{"formula": "Cl6 Cr1 Tl1 Zn1", "sg": "P312, #149", "xc": "r2SCAN+U+rVV10", "Cr 3d-band center vs. VBM (occupied states) [eV]": -2.27, "number of 3p electrons per chlorine atom in filled states": 5.5, "Cl 3p-band center vs. VBM (occupied states) [eV]": -2.14}